First-principles data

At the r²SCAN level, the (110) facet of tetragonal YZr2N3 (space group P4/mmm) shows a γ_surf of 1.30 J/m².
According to PET-OMAD-S (machine-learned potential), the (110) facet of tetragonal AuAg5 (space group P4/mmm) (t_film = 4.1 Å) has a γ_surf of 1.19 J/m².
According to r²SCAN, the (110) facet of monoclinic HfO2 (space group P21/c) (t_film = 7.2 Å) has a γ_surf of 1.54 J/m².
According to r2SCAN+rVV10, the (102) facet of tetragonal CdIn2PbAs4 (space group I-42m) has a γ_surf of 0.66 J/m².
At the r2SCAN+rVV10 level, the (210) surface of Na3InBi2 (space group P21/c) shows a γ_surf of 0.47 J/m².
At the r²SCAN level, the (021) facet of monoclinic Mg3ZrB6O14 (space group Cm) shows a γ_surf of 1.31 J/m².
According to r2SCAN+rVV10, the (11-20) facet of rhombohedral LiCaMg3N3 (space group R3m) has a γ_surf of 1.75 J/m².
According to r²SCAN, the (11-21) facet of trigonal Co3Be2Al (space group P-3m1) (spin polarization neglected) has a γ_surf of 3.03 J/m².